Formula, Symmetry, Method, Cell volume V [Å³], Number of atoms in the cell, Volume per atom [Å³]
BiVO4, P4/nbm, MACE-MPA-0 (machine-learned potential), 156.6, 12, 13.05